Q: What does r2SCAN+rVV10 give for V_Ge (q = 0) in low-temperature GeS₂ in Fdd2, no. 43 (Wyck. 16b, frac. coords. 0.12 0.11 0.27, Ge-rich environment)?
A: The variation of the total magnetic moment is 0.0 Bohr magnetons.

Task: estimate the DFT-r2SCAN result for V_Mo (q = 0) in Ba₃MoN₄ in Pbca, no. 61 (Mo-rich).
Answer: variation of the total magnetic moment 0.0 Bohr magnetons

Task: estimate the DFT-r2SCAN result for V_Mg (q = 0) in melilite-type Sr₂MgSi₂O₇ (Mg-rich).
Answer: variation of the total magnetic moment 0.0 Bohr magnetons

Q: What does r2SCAN+rVV10 give for V_Mg (q = 0) in MgCd₃Se₄ in P4̄3m, no. 215 (Mg-rich)?
A: The variation of the total magnetic moment is 0.0 Bohr magnetons.